Simulation summary

At the rev-vdW-DF2 level, ScKrF3 (Pm-3m) shows a unit cell volume (5 atoms) of 73.95 Å³.
According to rev-vdW-DF2, Mg2In2Te5 (P-3m1) has a unit cell volume of 294.2 Å³ and a number of atoms in the cell of 9.
At the DFT (r2SCAN) level, tetragonal SrO₂ (I4/mmm) shows a unit cell volume (6 atoms) of 84.11 Å³.
According to DFT (PBEsol), Ga4SiGeSe2 (I-4) has a unit cell volume of 372.3 Å³ and a number of formula units Z of 2.